Computed values

diindium pentatelluride (#87), temperature: 600 K by r2SCAN+rVV10 => lattice thermal conductivity (k_L) 1.2 W/(m K), lattice contribution to thermal conductivity in the isotopically pure limit 1.2 W/(m K), lattice thermal conductivity at a grain size of 100 nm 0.87 W/(m K), phonon thermal diffusivity D_ph 0.99 mm²/s, isochoric heat capacity Cv 1.19 MJ/(m³ K), heat-capacity-weighted phonon–phonon linewidth in per cent of frequency 4.3
Cu3PS4 (Pmn21), at 300 K by r²SCAN => lattice thermal conductivity (κ_l) along [100] 4.4 W/(m K), phonon thermal conductivity along b 4.1 W/(m K), κ_lat (c axis) 5.7 W/(m K)